Compound & Space group & Theory & Result \\
\hline
ScV5Ge5 & C2/m & PBE & unit cell volume 653.8 Å³; number of formula units Z 4 \\
In$_{3}$Ga$_{3}$S$_{3}$Te$_{2}$Se & P31m & HSE06+D3(BJ) & unit cell volume 313.3 Å³; number of atoms in the cell 12 \\
BTe & R$\bar{3}$m & r2SCAN+rVV10 & unit cell volume (hexagonal axes) 248.8 Å³; number of formula units Z 6; volume per atom 20.73 Å³ \\
Ti$_{2}$TaPt & Ama2 & r²SCAN & unit cell volume 260.0 Å³; number of formula units Z 4; volume per atom 16.25 Å³ \\
BaPd$_{2}$Ag$_{10}$ & Fmmm & r²SCAN & unit cell volume (52 atoms) 1000 Å³; volume per atom 19.24 Å³ \\
Y$_{5}$RhPd$_{4}$ & P4/mmm & r2SCAN+rVV10 & unit cell volume 208.3 Å³; number of formula units Z 1; volume per atom 20.83 Å³ \\
Zr$_{2}$Ni$_{3}$Ir & R$\bar{3}$m & PBEsol & unit cell volume (hexagonal axes) 256.6 Å³; number of atoms in the cell 18 \\
quartz (SiO$_{2}$) & P3$_{2}$21 & Vashishta (force field) & unit cell volume (Z = 3) 113.2 Å³; volume per atom 12.58 Å³ \\